Calculated properties

compound & space group & system & theory & result \\
\hline
Pt₄Si & I4/m, No. 87 & - & hybrid DFT (HSE06) & lowest optical phonon at the zone centre (negative if imaginary) -141.5 cm⁻¹ \\
W2P & I4/mcm & - & HSE12s & lowest optical phonon at the zone centre (negative if imaginary) 94.74 cm⁻¹ \\
Ga₃Ru₂ & I4/mmm, No. 139 & +1.5% uniaxial strain along [100] & hybrid DFT (HSE06) & lowest optical phonon at the zone centre (negative if imaginary) 110.7 cm⁻¹ \\
Ge₃Sn & R3̄m, No. 166 & - & SevenNet-l3i5 (machine-learned potential) & lowest optical phonon at the zone centre (negative if imaginary) 33.55 cm⁻¹ \\
HISSr & P6₃mc, No. 186 & - & hybrid DFT (HSE06) & lowest optical phonon at the zone centre (negative if imaginary) 31.23 cm⁻¹ \\
C₂GeSnTa₂ & I4̄m2, No. 119 & - & DFT-PBEsol & lowest optical phonon at the zone centre (negative if imaginary) -64.90 cm⁻¹ \\
O₅Os₂ & C2/m, No. 12 & - & hybrid DFT (HSE06) & lowest optical phonon at the zone centre (negative if imaginary) 146.8 cm⁻¹ \\
Ag₂GaTi₃ & P4/mmm, No. 123 & - & DFT-PBEsol & lowest optical phonon at the zone centre (negative if imaginary) 82.37 cm⁻¹; resistivity from phonons at 300 K (in the basal plane) 19.93 μΩ cm; resistivity from phonons at 300 K (along c) 71.44 μΩ cm; electron-phonon coupling constant λ 0.498; electrons' mean free path at 300 K 3.824 nm \\
In2S2Se & R-3m & - & rVV10 & lowest optical phonon at the zone centre (negative if imaginary) -61.94 cm⁻¹ \\
boron trichloride & P6₃/m, No. 176 & at 1 GPa & rVV10 & lowest optical phonon at the zone centre (negative if imaginary) 54.52 cm⁻¹ \\
As₄Pb₃ & P4̄3m, No. 215 & - & DFT-PBEsol & lowest optical phonon at the zone centre (negative if imaginary) 38.45 cm⁻¹ \\
C₃PbSi₃Sn & Pm, No. 6 & +2% biaxial strain in the (001) plane & DFT (r2SCAN) & lowest optical phonon at the zone centre (negative if imaginary) 71.59 cm⁻¹ \\
BaMg₂O₇Si₂ & C2/c, No. 15 & -1% uniaxial strain along [100] & DFT-PBEsol & lowest optical phonon at the zone centre (negative if imaginary) 58.95 cm⁻¹; mean electronic relative permittivity 2.951; long-wavelength refractive index (mean over directions) 1.718 \\
CGaRe₂ & R3m, No. 160 & - & DFT-PBEsol & lowest optical phonon at the zone centre (negative if imaginary) -40.19 cm⁻¹ \\
AlB₄N₅ & R3m, No. 160 & -0.5% biaxial strain in the (0001) plane & DFT-PBEsol & lowest optical phonon at the zone centre (negative if imaginary) 172.5 cm⁻¹; mean lattice thermal conductivity at 300 K 218.3 W/(m K); lattice thermal conductivity across the c axis at 300 K 287.5 W/(m K); mean lattice thermal conductivity at 300 K with a single isotope of each element 266.1 W/(m K) \\
chalcopyrite BCuS₂ & - & +0.75% biaxial strain in the (100) plane & DFT (r2SCAN) & lowest optical phonon at the zone centre (negative if imaginary) 102.8 cm⁻¹; mean electronic relative permittivity 7.780; long-wavelength refractive index (mean over directions) 2.789 \\